Simulation summary

| compound | space group | functional | F_vib(50 K) [meV per atom] | F_vib(100 K) [meV per atom] | F_vib(200 K) [meV per atom] | F_vib(298 K) [meV per atom] | F_vib(600 K) [meV per atom] | F_vib(1000 K) [meV per atom] |
|---|---|---|---|---|---|---|---|---|
| Ba3Nb2VO9 | P-3m1 | r2SCAN+U | 58 | 56 | 45 | 26 | -69 | -253 |